- tetragonal Cu1 In4 Ni1 [#123]: SevenNet-0 (machine-learned potential) lowest q = 0 optical phonon frequency ν_opt (minus sign if imaginary) 58.77 cm⁻¹
- beta-InSe, -1% biaxial strain in the (0001) plane: r2SCAN+D3(BJ) lowest q = 0 optical phonon frequency ν_opt (minus sign if imaginary) 17.17 cm⁻¹
- chalcopyrite ZnSiSb2, +1% biaxial strain in the (100) plane: HSE06 lowest q = 0 optical phonon frequency ν_opt (minus sign if imaginary) 60.34 cm⁻¹
- tetragonal Ga2 La1 Sc1 [#123], -1% uniaxial strain along [001]: PET-MAD-S 1.6 (machine-learned potential) lowest q = 0 optical phonon frequency ν_opt (minus sign if imaginary) 72.25 cm⁻¹